Simulation summary

Task: estimate the r2SCAN+U result for AgNiRuF6 in P-31c.
Answer: molar heat capacity at constant volume at 50 K 47.7 J/(mol K), molar heat capacity at constant volume at 100 K 99.9 J/(mol K), molar heat capacity at constant volume at 200 K 164.7 J/(mol K), molar heat capacity at constant volume at 298 K 192.6 J/(mol K), molar heat capacity at constant volume at 600 K 215.1 J/(mol K) and molar heat capacity at constant volume at 1000 K 221.4 J/(mol K)

Task: estimate the r2SCAN+rVV10 result for K2PtBr4 in P4/mmm.
Answer: molar heat capacity at constant volume at 50 K 88.2 J/(mol K), molar heat capacity at constant volume at 100 K 137.9 J/(mol K), molar heat capacity at constant volume at 200 K 163.8 J/(mol K), molar heat capacity at constant volume at 298 K 169.4 J/(mol K), molar heat capacity at constant volume at 600 K 173.6 J/(mol K) and molar heat capacity at constant volume at 1000 K 174.3 J/(mol K)

Task: estimate the r²SCAN result for Cu2HgSiTeS3 in Cm.
Answer: molar heat capacity at constant volume at 50 K 66.4 J/(mol K), molar heat capacity at constant volume at 100 K 117.6 J/(mol K), molar heat capacity at constant volume at 200 K 164.8 J/(mol K), molar heat capacity at constant volume at 298 K 181.6 J/(mol K), molar heat capacity at constant volume at 600 K 194.4 J/(mol K) and molar heat capacity at constant volume at 1000 K 197.6 J/(mol K)

Q: What does r²SCAN give for CdZn4Se5 in R3m?
A: The molar heat capacity at constant volume at 50 K is 88 J/(mol K), the molar heat capacity at constant volume at 100 K is 171 J/(mol K), the molar heat capacity at constant volume at 200 K is 224 J/(mol K), the molar heat capacity at constant volume at 298 K is 238 J/(mol K), the molar heat capacity at constant volume at 600 K is 246 J/(mol K) and the molar heat capacity at constant volume at 1000 K is 248 J/(mol K).

Task: estimate the r2SCAN+rVV10 result for K2NaAlP2 in Ibam.
Answer: molar heat capacity at constant volume at 50 K 37.8 J/(mol K), molar heat capacity at constant volume at 100 K 85.8 J/(mol K), molar heat capacity at constant volume at 200 K 125.4 J/(mol K), molar heat capacity at constant volume at 298 K 137.4 J/(mol K), molar heat capacity at constant volume at 600 K 146.4 J/(mol K) and molar heat capacity at constant volume at 1000 K 148.2 J/(mol K)

Q: What does r²SCAN give for Sr2TaN3 in C2/c?
A: The molar heat capacity at constant volume at 50 K is 31.8 J/(mol K), the molar heat capacity at constant volume at 100 K is 68.4 J/(mol K), the molar heat capacity at constant volume at 200 K is 104.4 J/(mol K), the molar heat capacity at constant volume at 298 K is 121.8 J/(mol K), the molar heat capacity at constant volume at 600 K is 140.4 J/(mol K) and the molar heat capacity at constant volume at 1000 K is 145.8 J/(mol K).

Q: What does r2SCAN+U give for AlMoO4 in Cmmm?
A: The molar heat capacity at constant volume at 50 K is 7.2 J/(mol K), the molar heat capacity at constant volume at 100 K is 30.0 J/(mol K), the molar heat capacity at constant volume at 200 K is 76.8 J/(mol K), the molar heat capacity at constant volume at 298 K is 105.0 J/(mol K), the molar heat capacity at constant volume at 600 K is 135.0 J/(mol K) and the molar heat capacity at constant volume at 1000 K is 144.0 J/(mol K).

Task: estimate the r2SCAN+rVV10 result for thulium oxyiodide (TmOI) in P4/nmm.
Answer: molar heat capacity at constant volume at 50 K 26.4 J/(mol K), molar heat capacity at constant volume at 100 K 42.9 J/(mol K), molar heat capacity at constant volume at 200 K 57.9 J/(mol K), molar heat capacity at constant volume at 298 K 65.4 J/(mol K), molar heat capacity at constant volume at 600 K 72.0 J/(mol K) and molar heat capacity at constant volume at 1000 K 73.8 J/(mol K)